{"compound": "Li3SbO4", "space_group": "P2/c", "system": "W on Sb's site", "method": "r2SCAN with HSE06 band edges", "ε(0/-) − Ev [eV]": 4.60}
{"compound": "V3InC", "space_group": "Cmcm", "method": "DFT-r2SCAN", "V 3d PDOS per atom integrated over occupied states": 3.9, "band center ε_3d − EF of occupied V states [eV]": -2.09, "In 5s PDOS per atom integrated over occupied states": 1.2, "band center ε_5s − EF of occupied In states [eV]": -6.43, "In 5p PDOS per atom integrated over occupied states": 2.6, "band center ε_5p − EF of occupied In states [eV]": -2.88}
{"compound": "alpha-lanthanum(III) sulfide", "method": "r2SCAN+rVV10", "calculated E_gap [eV]": 1.3, "expt.": "La2S3 (phase not stated): band gap = 2.7 eV"}
{"compound": "SrMnTaO5", "space_group": "C2/c", "method": "r2SCAN+U", "me* [m_0]": 5.60}
{"compound": "pentalithium gallate (Li5GaO4)", "space_group": "P2/m", "system": "with the lattice vectors of Li5InO4", "method": "evGW0@r2SCAN", "calculated E_gap [eV]": 5.8}
{"compound": "Cs2SbH", "space_group": "Pnma", "method": "DFT-HSE06", "calculated E_gap [eV]": 1.7}
{"compound": "tetragonal YB4 (100) on hexagonal CaAgAs (0001)", "method": "r2SCAN+rVV10", "shortest interatomic distance across the interface [Å]": 2.10, "interface dipole barrier [eV]": 1.64}
{"compound": "V4Mo2In3C3", "space_group": "C2/c", "method": "DFT-r2SCAN", "V–C nearest-neighbor distance [Å]": 2.02, "Mo–C nearest-neighbor distance [Å]": 2.09, "Mo–In nearest-neighbor distance [Å]": 2.92}
{"compound": "Ru6AlSi5", "space_group": "Immm", "method": "DFT-r2SCAN", "Al-site Vzz [×10²¹ V/m²]": 0.13, "electric field gradient asymmetry η at the aluminum nucleus": 0.01, "magnitude of CQ(Al) [MHz]": 0.478, "highest zero-field quadrupole resonance frequency of the Al nuclei [MHz]": 0.143}
{"compound": "Tl3OF", "space_group": "P21/m", "method": "r2SCAN+rVV10", "Tl 6s PDOS per atom integrated over occupied states": 1.6, "centre of gravity of the occupied Tl 6s states with respect to the top of the valence band [eV]": -4.24, "Tl 6p PDOS per atom integrated over occupied states": 0.9, "centre of gravity of the occupied Tl 6p states with respect to the top of the valence band [eV]": -3.16, "O 2p PDOS per atom integrated over occupied states": 4.9, "centre of gravity of the occupied O 2p states with respect to the top of the valence band [eV]": -2.13}
{"compound": "Rb2PbSnCl6", "space_group": "P21/c", "method": "r2SCAN+rVV10 shifted to the HSE06 gap", "refractive index along the a axis at 589 nm": 2.05, "RI at 589 nm (along b)": 2.08, "index of refraction at 589 nm for light polarized perpendicular to the ab-plane": 2.08}
{"compound": "Sr2AuO2I", "space_group": "R-3m", "method": "vdW-DF2", "softest optical mode frequency at q = 0 (negative if unstable) [cm-1]": 48.56}
{"compound": "NaCeP2Se6", "space_group": "P21/c", "method": "r2SCAN+rVV10", "volume magnetization μ0M [T]": 0.046}
{"compound": "MnIr2", "space_group": "C2/m", "method": "BEEF-vdW", "remark": "not the ground state; doubtful", "electronic density of states near the Fermi level (within about 0.2 eV) [states/eV per atom]": 1.046}
{"compound": "Zn2SeTe", "space_group": "Pmmn", "method": "DFT (LDA)", "softest optical mode frequency at q = 0 (negative if unstable) [cm-1]": -35.49}
{"compound": "Sr3NiZn3", "space_group": "C2/m", "method": "DFT-r2SCAN", "C46 [GPa]": 1.2}
{"compound": "Ba2AgAu4Sb3", "space_group": "P-4m2", "system": "(112)-oriented surface, top layer AuSb, then Ba2AgAu2Sb", "method": "r2SCAN+rVV10", "surface energy γ [J/m^2]": 0.7}
{"compound": "KNa2At3", "space_group": "I4/mmm", "method": "r2SCAN+rVV10", "me* [m_0]": 0.24}
{"compound": "MnPd14Sn", "space_group": "P4/mmm", "method": "DFT-r2SCAN", "DOS at the Fermi level [per eV per atom]": 1.00}
{"compound": "IrSb", "space_group": "P63/mmc", "system": "(11-20)-oriented surface", "method": "DFT-r2SCAN", "surface energy γ [J/m^2]": 1.2}
{"compound": "Fe9Sn", "space_group": "P4/m", "system": "(001)-oriented surface", "method": "DFT-r2SCAN", "surface energy γ [J/m^2]": 1.9}
{"compound": "CrNiIr2", "space_group": "Pmmm", "method": "DFT-r2SCAN", "ΔEf [eV atom⁻¹]": -0.1}
{"compound": "beta-Si3N4", "space_group": "P63/m", "system": "O on N's site next to O on N's site", "method": "DFT-HSE06", "metastable ε(2+/+) − Ev [eV]": 3.80, "metastable Ec − ε(2+/+) [eV]": 1.97, "metastable ε(+/0) − Ev [eV]": 2.31, "metastable Ec − ε(+/0) [eV]": 3.46, "metastable ε(0/-) − Ev [eV]": 4.55, "metastable Ec − ε(0/-) [eV]": 1.23}
{"compound": "InSbSe3", "space_group": "Cmc21", "method": "rVV10", "volume [Å³ per atom]": 28}